Simulation summary

Within r2SCAN meta-GGA, CaAg2GeTe4 (I-42m) is found to have a volume of 33.9 Å³ per atom.

MgPdZnIn (Pmmm, orthorhombic) was studied in r2SCAN meta-GGA, where its mean Bader charge (Mg) equals 1.59 e, its mean Bader charge (Pd) equals -1.14 e, its mean Bader charge (Zn) equals -0.40 e and its mean Bader charge (In) equals -0.05 e.

SrY2Se3 (P-3m1, trigonal) was studied in r2SCAN+rVV10, where its volume equals 25.5 Å³ per atom.

Mg2CdHgS2Se2 (Pmm2, orthorhombic) (+3% biaxial strain in the (010) plane) was studied in DFT-LDA, where its energy relative to the unstrained cell equals 11.75 meV/atom and its mean in-plane stress, positive in tension equals 2.608 GPa.

Fr2HgPo2 (C2/m, monoclinic) was studied in r2SCAN+rVV10, where its energy above hull equals 24 meV/atom, its density equals 6.87 g/cm³ and its formation energy with spin-orbit coupling equals -0.688 eV/atom.

Sc4ZrPd (P4/mmm, tetragonal) was studied in r2SCAN meta-GGA, where its bulk modulus equals 72 GPa.

GaAlAsP (R3m, rhombohedral) (at 600 K) was studied in r2SCAN meta-GGA, where its frequency below which heat is carried in 100 nm grains (50%) equals 90 cm-1 and its frequency below which heat is carried in 100 nm grains (90%) equals 158 cm-1.

V14Al (P4_2/mnm, tetragonal) was studied in r2SCAN meta-GGA, where its states at the Fermi level per eV per atom of its element (V 3d) equals 0.94 and its states at the Fermi level per eV per atom of its element (Al 3p) equals 0.21.

Within r2SCAN meta-GGA, Na2TiSb2S6 (C2/m, monoclinic) is found to have a mean Bader charge (Na) of 0.87 e, a mean Bader charge (Ti) of 1.86 e, a mean Bader charge (Sb) of 1.35 e and a mean Bader charge (S) of -1.05 e.

FeTaO4 (P2/c, monoclinic) was studied in r2SCAN+U, where its largest spin moment within a sphere equals 4.02 μB. Measurements on FeTaO4 (P42/mnm) find an ordered moment of 2.96 μB (for Fe, 77 K).

The Li(Zn) defect in BaLa2ZnO5 (I4/mcm, tetragonal) was studied in r2SCAN with HSE06 band edges, where its zero phonon line (electron capture at charge 0) equals 3.99 eV, its relaxation energy (electron capture at charge 0) equals 1.22 eV, its mean phonon energy (electron capture at charge 0) equals 54 meV, its lower bound on the Huang Rhys factor (electron capture at charge 0) equals 22.5, its classical barrier to nonradiative capture (electron capture at charge 0) equals 1.58 eV and its emission peak if radiative (electron capture at charge 0) equals 2.77 eV.

ScAlCO (R-3m, rhombohedral) was studied in r2SCAN+SOC (remark: The undoped crystal's own electrons and holes change the coefficient by 10 μV/K or more up to 10¹⁸ per cm³ at 600 K and up to 10¹⁹ at 900 K, and the second set's often at heavier doping and lower temperature too. Those values hang on the gap, and on giving electrons and holes the same relaxation time. r2SCAN usually makes a gap too narrow. HSE06 gives these bands a gap of 1.18 eV), where its undoped Seebeck coefficient (c, 300 K) equals -1128 μV/K, its undoped Seebeck coefficient (c, 600 K) equals -672 μV/K and its undoped Seebeck coefficient (c, 900 K) equals -512 μV/K.

Within r2SCAN meta-GGA, ThCd2Pb (P4/mmm) is found to have a states at Fermi level with spin-orbit coupling of 0.44 per eV per atom.

Ca3Au4Zn2In2 (P-3m1, trigonal) was studied in r2SCAN meta-GGA, where its interband ε2 (3 eV) equals 9.3 and its interband ε2 (5 eV) equals 5.0.

ScNi2 (Fd-3m) was studied in r2SCAN+rVV10, where its density of states within about 0.2 eV of the Fermi level equals 0.676 states/eV per atom.

Ba2AlBiAs (P2_1/m, monoclinic) was studied in r2SCAN+rVV10, where its wavelength (dip in reflectance) equals 600 nm and its reflectance (dip in reflectance) equals 28 %.

Ca2AuPd (Fm-3m, cubic) was studied in DFT (PBEsol), where its formation energy equals -0.69 eV per atom.

sodalite-type Cd4Al6O12S (at 600 K) was studied in r2SCAN meta-GGA, where its median speed (heat carriers) equals 2.5 km/s.

ScHfFeNi (P4mm) was studied in r2SCAN meta-GGA, where its resistivity times mean free path along worst axis equals 17.6 ×10⁻¹⁶ Ω m².

Ca2CdTeO6 (P2_1/c, monoclinic) (at 300 K) was studied in r2SCAN meta-GGA, where its frequency below which heat is carried (50%) equals 58 cm-1 and its frequency below which heat is carried (90%) equals 232 cm-1.

Within r2SCAN+rVV10, In2Te2S (Imm2) (at 300 K) is found to have a lattice thermal conductivity within one 100 nm grain (a) of 3.0 W/(m K), a lattice thermal conductivity within one 100 nm grain (b) of 1.8 W/(m K) and a lattice thermal conductivity within one 100 nm grain (c) of 1.1 W/(m K).

Within r2SCAN with HSE06's shift, glassy (In2O3)0.528(SiO2)0.374(Ga2O3)0.098 (remark: a learned potential made the glass) is found to have a refractive index at 633 nm of 1.918.

Within BEEF-vdW, HfPt2Se5Te (Cm, monoclinic) (remark: doubtful: it includes the strain energy of another functional's geometry) is found to have a formation energy of -0.56 eV per atom.

CsCl-type RhIn (Pm-3m) (+1.6% biaxial strain in the (110) plane, other dimensions held) was studied in HISS, where its lowest optical phonon at the zone centre (negative if imaginary) equals 157.4 cm⁻¹.